DFT results

r2SCAN run on BaLa2ZnO5 (I4/mcm), (111) facet finished: γ_surf = 1.00 J m-2